DFT results

## SrMgS₂ (Pmmn, #59)
PBEsol results
ΔEf: -1.75 eV/atom